crystal  space group  functional  mean phonon frequency (Zr) [cm-1]  mean phonon frequency (Ga) [cm-1]  mean phonon frequency (C) [cm-1]
orthorhombic GaZr4C2  Cmcm, #63  r2SCAN meta-GGA  186  169  490